DFT-r2SCAN gives Na₂PbSnO₃ [R3, No. 146] a cell volume (hexagonal axes) of 383.5 Å³ and a number of atoms in the cell of 21.